First-principles data

At the LDA level, tetragonal ordered Cd0.6Zn0.4S (I4/mmm) shows a volume of the unit cell of 356.0 Å³ and a number of atoms in the cell of 20. At the r2SCAN+rVV10 level, tetragonal CaSn2Sb (P4/mmm) shows a volume of the unit cell (4 atoms) of 106.8 Å³ and a volume per atom of 26.70 Å³. According to r2SCAN+rVV10, CsGa3Te4 (Cmmm) has a unit cell volume of 1095 Å³ and a number of atoms in the cell of 32. At the HSE06 level, monoclinic ordered AlP0.625Sb0.375 (Pm) shows a unit-cell volume of 375.3 Å³ and a number of atoms in the cell of 16.